Simulation summary

At the r2SCAN+U, from the elastic constants level, PdV$_{2}$O$_{6}$ [P$\bar{1}$] shows a longitudinal sound speed of a polycrystal of 5.28 km/s, a shear sound speed of a polycrystal of 3.03 km/s and a Debye temperature from the elastic constants of 418 K.